Computed values

We ran DFT-PBEsol on RuRh₃ (space group P6₃/mmc) and found that its cell volume (Z = 2) is 107.8 Å³.
We ran DFT-r2SCAN on gadolinium aluminate (space group Pnma) and found that its cell volume is 257.0 Å³, its number of formula units Z is 4 and its volume per atom is 12.85 Å³.